| Compound | Symmetry | Method | Result |
|---|---|---|---|
| Ba$_{2}$Au$_{3}$As | Fmmm | r²SCAN | average partial charge on barium by Bader partitioning 1.39 e; average partial charge on gold by Bader partitioning -0.68 e; average partial charge on arsenic by Bader partitioning -0.74 e |
| LaRuPdGe$_{2}$ | I$\bar{4}$m2 | r²SCAN | average partial charge on lanthanum by Bader partitioning 1.56 e; average partial charge on ruthenium by Bader partitioning -0.49 e; average partial charge on palladium by Bader partitioning -0.61 e; average partial charge on germanium by Bader partitioning -0.23 e |
| CaGeF | R$\bar{3}$m | r²SCAN | average partial charge on calcium by Bader partitioning 1.56 e; average partial charge on germanium by Bader partitioning -0.67 e; average partial charge on fluorine by Bader partitioning -0.88 e |
| Na$_{2}$Mg$_{2}$(C$_{2}$O$_{4}$)$_{3}$·2H$_{2}$O | P2$_{1}$/c | r2SCAN+rVV10 | average partial charge on sodium by Bader partitioning 0.90 e; average partial charge on magnesium by Bader partitioning 1.77 e; average partial charge on hydrogen by Bader partitioning 0.65 e; average partial charge on carbon by Bader partitioning 1.75 e; average partial charge on oxygen by Bader partitioning -1.32 e |
| Ru$_{4}$Si$_{3}$ | Pnma | r²SCAN | average partial charge on ruthenium by Bader partitioning -0.65 e; average partial charge on silicon by Bader partitioning 0.87 e |
| sodium vanadium oxyphosphate | Pnma | r2SCAN+U | average partial charge on sodium by Bader partitioning 0.88 e; average partial charge on vanadium by Bader partitioning 2.23 e; average partial charge on phosphorus by Bader partitioning 3.89 e; average partial charge on oxygen by Bader partitioning -1.40 e |
| LaZn2Ge2 | P4/nmm | r²SCAN | average partial charge on lanthanum by Bader partitioning 1.54 e; average partial charge on zinc by Bader partitioning 0.04 e; average partial charge on germanium by Bader partitioning -0.81 e |
| Ba₃GaAlSi₂ | #44 | r²SCAN | average partial charge on barium by Bader partitioning 1.16 e; average partial charge on gallium by Bader partitioning -0.91 e; average partial charge on aluminum by Bader partitioning 0.91 e; average partial charge on silicon by Bader partitioning -1.75 e |
| BaCu$_{2}$S$_{3}$ | Immm | r²SCAN | average partial charge on barium by Bader partitioning 1.51 e; average partial charge on copper by Bader partitioning 0.64 e; average partial charge on sulfur by Bader partitioning -0.93 e |
| Ti$_{6}$Ga$_{2}$C | P4/mmm | r²SCAN | average partial charge on titanium by Bader partitioning 0.92 e; average partial charge on gallium by Bader partitioning -1.63 e; average partial charge on carbon by Bader partitioning -2.28 e |
| LaRhAuSn$_{2}$ | P4/nmm | r²SCAN | average partial charge on lanthanum by Bader partitioning 1.60 e; average partial charge on rhodium by Bader partitioning -1.16 e; average partial charge on gold by Bader partitioning -0.88 e; average partial charge on tin by Bader partitioning 0.22 e |
| A15 Nb$_{3}$Pt | Pm$\bar{3}$n | r²SCAN | average partial charge on niobium by Bader partitioning 0.70 e; average partial charge on platinum by Bader partitioning -2.11 e |